CmSb₅O₁₂ (R3̄m)
functional: r²SCAN shifted to the HSE06 gap
long-wavelength index of refraction: 2.00
ε_∞: 4.00
refractive index n (λ = 589 nm): 2.05
birefringence Δn at long wavelengths: 0.003
birefringence (λ = 589 nm): 0.001
Abbe value: 31

K₂LiVO₄ (C2/m)
functional: r2SCAN meta-GGA
rigidity modulus: 15.1 GPa
elastic modulus (E): 40.3 GPa
ν: 0.33
volumetric mass density: 2.76 g cm⁻³
B: 39.9 GPa
universal anisotropy factor A_U: 7.4

CsPbPdCl6 (C2)
functional: r²SCAN+rVV10 shifted to the HSE06 gap
principal refractive index at 589 nm (axis inclined 8° to c): 2.05
refractive index n_b at 589 nm: 2.08
n(589 nm) nearly ⊥ bc: 2.09

R-Nb2O5 (C2/m), O vacancy, site 4i at 0.15 0 0.51
functional: HSE06 hybrid DFT
remark: further charges may be stable
zero-phonon line (ZPL) for hole capture at q = +1: 3.42 eV
relaxation energy for hole capture in charge state +1: 0.52 eV
avg. phonon energy (h⁺ capture at q = +1): 97 meV
HR factor S, lower limit (h⁺ capture, charge state +1): 5.3
classical activation barrier to radiationless hole capture at a centre of charge +1: 4.07 eV
emission maximum assuming radiative hole capture by a center of charge +1: 2.90 eV

FeIr₃ (Pm3̄m), (2 1 1) surface plane
functional: r2SCAN meta-GGA
surface energy γ: 2.71 J/m^2

Y₆ZnGe₂S₁₄ (P3)
functional: r2SCAN meta-GGA
frequency of the most intense Raman mode: 370 cm⁻¹
percentage of the total Raman spectral area in the strongest line: 22
Raman scattering efficiency of the most intense mode: 750 ×10⁻⁹ per cm per sr
Raman scattering efficiency integrated over the whole spectrum: 3500 ×10⁻⁹ per cm per sr
orientationally averaged clamped-ion permittivity: 6.79

NbAsSe₃ (Pnma)
functional: r²SCAN+rVV10
V/N: 25.0 Å^3/atom

Sc₈Ir₂CuAu₃In₂ (Pm)
functional: SevenNet-l3i5 (machine-learned potential)
arithmetic mean of the Voigt and Reuss shear moduli: 18.63 GPa
E_VRH: 52.26 GPa
largest normal-mode wavenumber at the simulation cell's Brillouin-zone center: 234.3 cm⁻¹
E_mix (ref. Sc₄IrCu₂In and Sc₄IrAu₂In, both R3̄m): -7.555 meV/atom
Hill-averaged Poisson ratio: 0.403
longitudinal wave velocity of the polycrystalline aggregate: 3.652 km/s

VNi₃ (001) (I4/mmm)/TlCl (100) (Pm3̄m) stack
functional: r²SCAN+rVV10
remark: this method failed a lab check: work of separation
W_sep: 0.84 J/m^2

YGa₂BO₆ (C2/c)
functional: r²SCAN shifted to the HSE06 gap
long-wavelength index of refraction: 1.79
ε_∞: 3.20
refractive index n (λ = 589 nm): 1.81
birefringence Δn at long wavelengths: 0.056
birefringence (λ = 589 nm): 0.058
Abbe value: 52

MgHfPd (P4/nmm)
functional: r2SCAN meta-GGA
g(E_F): 0.52 per eV per atom

Be₂SeS (P4̄m2), free carriers (electrons)
functional: r²SCAN with spin–orbit coupling
Seebeck coefficient at 600 K and a carrier concentration of 1e+18 cm⁻³: -456 μV K⁻¹
Seebeck coefficient at 600 K and a carrier concentration of 1e+19 cm⁻³: -264 μV K⁻¹
Seebeck coefficient at 600 K and a carrier concentration of 1e+20 cm⁻³: -114 μV K⁻¹